DFT results

r²SCAN predicts that Ca2Pd3P3 (Immm) (remark: metallic, and in good metals electrons carry most of the heat) has a B/G ratio of 2.25, a longitudinal wave speed cL of 5.49 km/s, a transverse sound velocity of 2.90 km/s, a Debye sound velocity vD of 3.24 km/s, a Debye temp. of 370 K and a minimum phonon thermal conductivity of 0.92 W/(m K).